First-principles data

Task: estimate the r2SCAN+rVV10 with HSE06 band edges result for HfSe2 (0001) deposited on ZnO (0001)A.
Answer: Ev(HfSe2) - Ev(ZnO) 2.14 eV and Ec(HfSe2) - Ec(ZnO) 0.616 eV

Task: estimate the r2SCAN+rVV10 result for RaPa2S6 (P-31m).
Answer: zz component of the Ra electric-field-gradient tensor in its principal axis system 3.03 ×10²¹ V/m², asymmetry parameter of the electric field gradient at Ra 0.00, zz component of the Pa electric-field-gradient tensor in its principal axis system 1.14 ×10²¹ V/m², asymmetry parameter of the electric field gradient at Pa 0.00, zz component of the S electric-field-gradient tensor in its principal axis system 1.10 ×10²¹ V/m² and asymmetry parameter of the electric field gradient at S 0.21

Q: What does r2SCAN shifted to the HSE06 gap give for Rb2TlErF6 (P21/c)?
A: The long-wavelength refractive index is 1.54, the ε∞ is 2.36, the n at 589 nm is 1.55, the long-wavelength birefringence is 0.003, the birefringence value (Δn) at λ = 589 nm is 0.004 and the reciprocal dispersive power is 48.

Q: What does r2SCAN+rVV10 give for orthorhombic Rb2AuH (Cmcm)?
A: The mean atomic volume is 32 Å^3/atom.

Q: What does r2SCAN+rVV10 shifted to the HSE06 gap give for C10H22Br2N4O2 (P-1)?
A: The optical absorption edge at 1 μm⁻¹ (direct transitions only) is 5.78 eV, the calculated absorption onset energy minus bandgap is 0.08 eV, the optical absorption edge at 10 μm⁻¹ (direct transitions only) is 6.03 eV, the α_dir(589 nm) is 0.00 per μm and the photovoltaic efficiency limit of a 0.5 μm film from direct optical transitions is 0.0 %.

Task: estimate the r²SCAN result for orthorhombic Ir6Zn3ZrAl2 (Immm) (ε_biax = +1.5% in the (100) plane).
Answer: softest optical mode frequency at q = 0 (negative if unstable) 88.56 1/cm

Task: estimate the r2SCAN+U shifted to the HSE06 gap result for trigonal LiMnTiF6 (P321).
Answer: long-wavelength refractive index 1.52, ε∞ 2.30, n at 589 nm 1.53, long-wavelength birefringence 0.002, birefringence value (Δn) at λ = 589 nm 0.002 and reciprocal dispersive power 61

Q: What does HSE06 give for a (10-10)-oriented hexagonal Sc2InN surface (P63/mmc) (t_film = 8.4 Å) (remark: doubtful: it includes the strain energy of another functional's geometry)?
A: The surface formation energy is 1.8 J/m^2.